With DFT (r2SCAN), we obtain for AuAlGa (space group F-43m, cubic) (1 + 1 superlattice) a volume of 18.3 Å^3/atom.
Calculations on Nb$_{2}$TaC$_{3}$ (space group P-3m1, trigonal) with DFT (PBEsol) yield a bulk modulus of 328 GPa.
Calculations on ScInGa$_{2}$O$_{6}$ (space group Cm, monoclinic) with DFT (PBEsol) yield a mixing energy relative to InGaO$_{3}$ and ScGaO$_{3}$ in the Cm structure of 6.626 meV atom⁻¹.
With DFT (r2SCAN), we obtain for AlMoF$_{6}$ (space group R-3, rhombohedral) a calculated energy band gap of 3.13 eV.